r2SCAN predicts that orthorhombic calcium titanium nitride CaTi₂N₃ (Immm) has a r2SCAN superconducting gap anisotropy on the Fermi surface of 202 %, a clean-limit coherence length (r2SCAN) of 793 nm, an intrinsic London penetration depth calculated with r²SCAN of 80 nm, a twice the first moment of the Eliashberg function α²F(ω) in r2SCAN of 847 meV² and a logarithmic average phonon frequency ω_log in r2SCAN of 37.9 meV.